DFT results

formula	symmetry	method	remark	result
VH4O2I2	C2/m	PBEsol+SOC	another spin order may be lower	net moment 3.00 μB/formula unit
Y2CoZn intermetallic	Amm2	r2SCAN	-	magnetic moment 0.00 μB per formula unit
lanthanum cobalt aluminum oxide (LaCo2AlO5)	P1	r2SCAN+U	-	net magnetic moment 0.75 μB per formula unit
chromium nickel selenide (CrNiSe2)	P-31m	LDA	not the ground state	total magnetic moment 2.18 μB per formula unit